[RPBE] Ir₅Ru₃ in I4̄m2, (114) facet: adsorption energy of atomic nitrogen at the GGA-RPBE level = -0.49 eV
[RPBE] LiSn3Te4 in I4/mmm, (001) surface: adsorption energy of atomic nitrogen at the GGA-RPBE level = 2.09 eV